Calculated properties

Pb2YSbO6 (C2/m), applied [001]–[010] shear of +4.5% by MACE-MPA-0 (machine-learned potential) -> lowest optical phonon frequency at Γ (imaginary shown as negative) -43.28 cm-1
MgCd2Hg2Se5 (I-4m2), -3.6% uniaxial strain along [110] by MACE-MPA-0 (machine-learned potential) -> lowest optical phonon frequency at Γ (imaginary shown as negative) 14.69 cm-1
PtCr2 (Fd-3m) by optPBE-vdW -> lowest optical phonon frequency at Γ (imaginary shown as negative) 109.1 cm-1
Zr3MgO (Pm-3m) by MACE-MPA-0 (machine-learned potential) -> lowest optical phonon frequency at Γ (imaginary shown as negative) 140.2 cm-1
LuCuO2 (P63/mmc) by r2SCAN (remark: doubtful) -> lowest optical phonon frequency at Γ (imaginary shown as negative) 29.25 cm-1, c-axis component of the lattice thermal conductivity tensor at 300 K 21.39 W m⁻¹ K⁻¹
ZrLuSbO6 (P312) by r2SCAN -> lowest optical phonon frequency at Γ (imaginary shown as negative) 87.09 cm-1
Ga2TeS (P63mc), biaxial ε_∥ = +2.4%, (0001) plane by HSE06+D3 -> lowest optical phonon frequency at Γ (imaginary shown as negative) 16.66 cm-1
germanium diselenide (I41/amd) by HSE06 -> lowest optical phonon frequency at Γ (imaginary shown as negative) -83.12 cm-1